First-principles data

Crystal	Space group	System	Functional	Remark	Result
LaPaTe4	#11	-	r2SCAN+rVV10	-	Te 5s electron count per atom (filled states) 1.7; mean energy of the filled tellurium 5s states measured from the Fermi level -11.36 eV; Te 5p electron count per atom (filled states) 4.3; mean energy of the filled tellurium 5p states measured from the Fermi level -3.02 eV
Ca2RhSi2	#12	-	r2SCAN meta-GGA	-	bare Drude plasma energy 2.93 eV; lowest of the three principal unscreened plasma energies 1.89 eV; lowest plasmon frequency 14.93 eV; opaque-surface solar absorptance α_sol 52 %; daylight transmittance of a 10 nm film 32 %; width of the energy range where the principal components of Re ε differ in sign 0.00 eV
Ba2SrPd2	#127	-	r2SCAN meta-GGA	-	ε2 at 3 eV excluding the intraband (Drude) term 8.1; ε2 at 5 eV excluding the intraband (Drude) term 3.0
LiF (100)/La2O2Se (01-11) heterostructure	-	-	r2SCAN+rVV10 with HSE06 band edges	-	ΔEv (film relative to the substrate) -4.69 eV; ΔEc (film relative to the substrate) 3.89 eV
SrAgGe2	#62	-	r2SCAN meta-GGA	-	Vzz(Sr) -1.38 ×10²¹ V/m²; η of the EFG at Sr 0.70; magnitude of the Sr quadrupole coupling constant 10.1 MHz; highest Sr NQR frequency 1.62 MHz; Vzz(Ag) 3.66 ×10²¹ V/m²; η of the EFG at Ag 0.35
V3FeRu2	#123	99Ru Mössbauer spectrum	r2SCAN meta-GGA	-	Ru isomer shift δ (vs. Ru metal) 0.12 mm/s; eQV_zz(Ru) 0.09 mm/s; Vzz(Ru) 1.14 ×10²¹ V/m²; η of the EFG at Ru 0.00
RbPb2CeBr8	#10	-	r2SCAN+U	-	Ce-site μ_spin magnitude (incl. SOC) 1.00 Bohr magnetons; total spin mag. moment incl. SO coupling 0.99 μB per formula unit
Ba2(BO3)Br	P-3m1	Be on B's site, in the growth that favours it most	r2SCAN with HSE06 band edges	further charges may be stable	defect formation energy of the +1 charge state for EF at the valence band edge 1.10 eV; defect formation energy of the 0 charge state for EF at the valence band edge 0.99 eV; defect formation energy of the -1 charge state for EF at the valence band edge 2.35 eV
ammoniated mercury	#51	-	r2SCAN+rVV10	-	ΔHf -0.45 eV/atom
RbCaBi	P4/nmm	-	r2SCAN+rVV10	-	formation energy relative to the convex hull 0.0 meV per atom; cohesive energy 2.75 eV/atom; density 4.40 g cm⁻³; formation energy per atom including spin-orbit coupling -0.864 eV/atom
Ga4SnSb2Se	#121	-	r2SCAN+rVV10	without LO-TO splitting	maximum zone-center phonon frequency (no LO-TO splitting) 237 cm^-1
KNaPH	P3m1	-	DFT (PBEsol)	-	low-frequency dielectric constant 12.7
ZrRuBr6	#157	-	HSE06 hybrid DFT	-	theoretical direct band gap 2.879 eV
CrMnIr6	#123	-	r2SCAN meta-GGA	-	Cr 3d electron count per atom (filled states) 5.0; mean energy of the filled chromium 3d states measured from the Fermi level -2.55 eV; Mn 3d electron count per atom (filled states) 5.6; mean energy of the filled manganese 3d states measured from the Fermi level -3.04 eV; Ir 5d electron count per atom (filled states) 7.9; mean energy of the filled iridium 5d states measured from the Fermi level -3.69 eV
Hf6O	R-3	-	r2SCAN meta-GGA	-	rms atomic displacement of hafnium per Cartesian direction at 0 K 0.029 Å; rms atomic displacement of oxygen per Cartesian direction at 0 K 0.053 Å
La2In3SnTe6	#12	-	r2SCAN+rVV10	-	Vzz(La) 1.33 ×10²¹ V/m²; η of the EFG at La 0.05; magnitude of the La quadrupole coupling constant 6.62 MHz; highest La NQR frequency 1.42 MHz; Vzz(Sn) -2.03 ×10²¹ V/m²; η of the EFG at Sn 0.93